Computed values

At the PET-OMat-S (machine-learned potential) level, Cd2Zn6SeS5Te2 [No. 35] shows a conventional cell volume of 777.1 Å³ and a number of formula units Z of 2. According to HSE06+D3(BJ), Au2Se2BrCl [No. 1] has a conventional cell volume of 155.8 Å³ and a number of formula units Z of 1. According to Stillinger-Weber (force field), CdHg2Zn2S5 [No. 160] has a conventional cell volume (hexagonal axes) of 683.6 Å³ and a number of formula units Z of 3. According to DFT-PBEsol, CaFeOS [No. 4] has a conventional cell volume of 132.8 Å³, a number of atoms in the cell of 8 and a volume per atom of 16.59 Å³. According to GFN1-xTB (tight binding), zinc-blende SiGe [No. 216] has a conventional cell volume of 185.1 Å³ and a number of formula units Z of 4. According to DFT-r2SCAN, MoAlN2 [P3m1] has a conventional cell volume (4 atoms) of 44.49 Å³. According to GFN1-xTB (tight binding), In2Ga3AlP6 [No. 8] has a conventional cell volume (24 atoms) of 558.2 Å³. At the r2SCAN+rVV10 level, CsInHf2O6 [No. 2] shows a conventional cell volume of 336.4 Å³ and a number of atoms in the cell of 20. According to r2SCAN+rVV10, HfSn2 [No. 180] has a conventional cell volume of 197.9 Å³ and a number of formula units Z of 3. At the DFT-PBEsol level, TaNb3Fe12 [No. 229] shows a conventional cell volume of 380.2 Å³ and a number of formula units Z of 2. At the r2SCAN+rVV10 level, Ruddlesden-Popper Ca4Ti3O10 shows a conventional cell volume (68 atoms) of 788.1 Å³ and a volume per atom of 11.59 Å³. According to DFT-HSE06, NbMo3W2CN5 [No. 6] has a conventional cell volume (12 atoms) of 121.1 Å³. At the DFT-PBE level, Ag2Br3 [No. 167] shows a conventional cell volume (hexagonal axes) of 817.8 Å³ and a number of formula units Z of 6. According to DFT-r2SCAN, Sr3Mg3CuCd2 [No. 189] has a conventional cell volume (9 atoms) of 262.1 Å³ and a volume per atom of 29.12 Å³. At the DFT (LDA) level, B20 ruthenium monosilicide shows a conventional cell volume (8 atoms) of 101.6 Å³ and a volume per atom of 12.70 Å³. According to CHGNet 0.3.0 (machine-learned potential), CuIn2GeO6 [No. 187] has a conventional cell volume (Z = 1) of 120.9 Å³ and a volume per atom of 12.09 Å³.